First-principles data

* Cu2WO4 [P-1]: r2SCAN centroid of the Cu-projected phonon DOS 151 cm^-1, centroid of the W-projected phonon DOS 185 cm^-1, centroid of the O-projected phonon DOS 469 cm^-1
* Fm-3m NiO(100) on P21/c SrBiO3(010): r2SCAN+rVV10 work of separation per unit area 1.23 J/m2, shortest film–substrate distance 1.95 Å, interface dipole potential step ΔV -0.15 eV
* LiH2Cl [Amm2, #38]: r2SCAN+rVV10 shifted to the HSE06 gap direct absorption edge (α = 1 μm⁻¹) 7.86 eV, computed absorption onset relative to the band gap 0.07 eV, direct absorption edge (α = 10 μm⁻¹) 8.11 eV, direct absorption coefficient at 589 nm 0.00 per μm, ideal solar conversion efficiency of a 0.5 micron thick PV cell without phonon-assisted absorption 0.0 %
* GaAlCdSe2Te2 [C2, #5]: LDA (remark: doubtful: it includes the strain energy of another functional's geometry) ΔH_f -0.49 eV atom⁻¹
* PrAcS3 [Pnma]: r2SCAN+rVV10 (remark: 4f levels left out) energy above hull (E_hull) 0.0 meV/atom, crystal density 5.94 g/cc, ΔH_f (incl. SOC) -2.471 eV atom⁻¹
* Bi2Pt3Sb2 [P2_1/c, #14]: r2SCAN Pt-5d N(E_F) per eV per Pt atom 0.26, Bi-6s N(E_F) per eV per Bi atom 0.046, Bi-6p N(E_F) per eV per Bi atom 0.37, Sb-5s N(E_F) per eV per Sb atom 0.067, Sb-5p N(E_F) per eV per Sb atom 0.44
* Sn4SiGe5 [R3m, #160]: PBEsol+SOC average DOS within approximately ±0.2 eV of the Fermi level 0.108 states/eV per atom
* GaZn2O2N [P3m1, #156]: HSE06 ΔH_f -1.20 eV atom⁻¹